When shandite Rh₃Sn₂S₂ is calculated with r2SCAN meta-GGA, the log moment slope with log volume is 3.89 and the hydrostatic bulk modulus is 117 GPa. We ran r2SCAN meta-GGA on BaSr₄In [P4/mmm] and found that its log moment slope with log volume is -0.27 and its hydrostatic bulk modulus is 14.2 GPa. When La₅Au [P4/mmm] is calculated with r2SCAN meta-GGA, the log moment slope with log volume is 1.10 and the hydrostatic bulk modulus is 33.2 GPa. We ran r2SCAN meta-GGA on Fe₂Pt₂Cu₃ [C2/m] and found that its log moment slope with log volume is 0.32 and its hydrostatic bulk modulus is 185 GPa. When CoRhIr₂ [I4̄m2] is calculated with r2SCAN meta-GGA, the log moment slope with log volume is 1.00 and the hydrostatic bulk modulus is 296 GPa. We ran r2SCAN meta-GGA on W₂CrRh₉ [P4/mmm] and found that its log moment slope with log volume is 1.38 and its hydrostatic bulk modulus is 272 GPa. When Ba₄AlSn₃ [Pmm2] is calculated with r2SCAN meta-GGA, the log moment slope with log volume is -1.68 and the hydrostatic bulk modulus is 28.8 GPa. We ran r2SCAN meta-GGA on YV2Ir2 [I4/mmm] and found that its log moment slope with log volume is 6.66 and its hydrostatic bulk modulus is 172 GPa. We ran r2SCAN meta-GGA on Fe6Co [C2/m] and found that its log moment slope with log volume is 0.49 and its hydrostatic bulk modulus is 187 GPa. We ran r2SCAN meta-GGA on ErCr₂Si₂ [I4/mmm] (remark: 4f moments left out) and found that its log moment slope with log volume is 1.15 and its hydrostatic bulk modulus is 104 GPa. We ran r2SCAN+U on MnZr₄(PO₄)₆ [R3̄] and found that its log moment slope with log volume is 0.00 and its hydrostatic bulk modulus is 96.3 GPa. When YbFe₄Al₈ [I4/mmm] is calculated with r2SCAN meta-GGA, the log moment slope with log volume is 1.48 and the hydrostatic bulk modulus is 110 GPa. We ran r2SCAN meta-GGA on RhIrTaO6 [P42nm] and found that its log moment slope with log volume is 0.21 and its hydrostatic bulk modulus is 266 GPa. We ran r2SCAN meta-GGA on CuPdAsO₆ [P3̄1c] and found that its log moment slope with log volume is 0.10 and its hydrostatic bulk modulus is 162 GPa. We ran r2SCAN+rVV10 on Tb₅Br₈ [C2/m] (remark: 4f moments left out) and found that its log moment slope with log volume is -1.67 and its hydrostatic bulk modulus is 25.2 GPa. We ran r2SCAN meta-GGA on Zr2VFe3 [R-3m] and found that its log moment slope with log volume is 1.79 and its hydrostatic bulk modulus is 121 GPa.